First-principles data

Tl3TaSe2 (space group R3m) by r2SCAN+rVV10 → intermediate-to-maximum principal plasma frequency ratio 1, solar absorptance of a flat surface 36 %, visible light transmittance of a film 10 nm thick 47 %, plasmonic figure of merit −ε′/ε″ at 633 nm 0.61, power reflection coefficient at 633 nm 54 %, polarization contrast in reflectance at 633 nm 41 points